Simulation summary

Nb2NSe2 in R-3m by r²SCAN+rVV10 -> barrier height for layer gliding 2.54 meV/Å², sliding barrier ΔE_slide (larger value if there are two inequivalent gaps) 2.54 meV/Å²
Ta2PtSe6 (tantalum platinum selenide) in C2/m by r²SCAN+rVV10 -> DOS at EF with SOC 0.16 per eV per atom
C20H4F10O6 in P21/c, C vacancy (VC), site 4e, (x, y, z) = (0.33, 0.7, 0.42), μ limit with the lowest defect E_form by r²SCAN+rVV10 with HSE06 band edges -> formation energy E_f of the defect with charge 0 for a Fermi level at the top of the valence band -0.05 eV, formation energy E_f of the defect with charge -1 for a Fermi level at the top of the valence band 3.45 eV
Sr3WO6 (strontium tungsten oxide) in P21/c, n-type conduction by HSE06 + spin-orbit coupling -> 900 K Seebeck coefficient when doped to 1e+18 carriers per cubic centimeter -726 uV/K, 900 K Seebeck coefficient when doped to 1e+19 carriers per cubic centimeter -528 uV/K, 900 K Seebeck coefficient when doped to 1e+20 carriers per cubic centimeter -333 uV/K, 900 K Seebeck coefficient when doped to 1e+21 carriers per cubic centimeter -158 uV/K
monoclinic SiAs by r²SCAN + spin-orbit coupling (remark: The undoped crystal's own electrons and holes change the coefficient by 10 μV/K or more up to 10¹⁸ per cm³ at 900 K, and the second set's often at heavier doping and lower temperature too. Those values hang on the gap, and on giving electrons and holes the same relaxation time. r2SCAN usually makes a gap too narrow. HSE06 gives these bands a gap of 1.52 eV) -> intrinsic carrier concentration at 600 K 9.7e+14 cm^-3, intrinsic carrier concentration at 900 K 8.8e+16 cm^-3
TiCl3 in C2/c, sheet, 2 layers by r²SCAN+D3(BJ) -> surface IP 5.69 eV
K2NaSbCl6 in P21/c by r²SCAN+rVV10 shifted to the HSE06 gap -> long-wavelength limit of the optical refractive index n∞ 1.84, high-frequency relative permittivity 3.40, index of refraction at 589 nm 1.91, long-wavelength birefringence 0.008, birefringence value (Δn) at λ = 589 nm 0.009, constringence 18
CrTi2O5 (chromium titanium oxide) in P-1 by r²SCAN+U -> elastic tensor component C11 337 GPa, elastic tensor component C12 146 GPa, elastic tensor component C13 124 GPa, elastic tensor component C22 328 GPa, elastic tensor component C23 155 GPa, elastic tensor component C33 323 GPa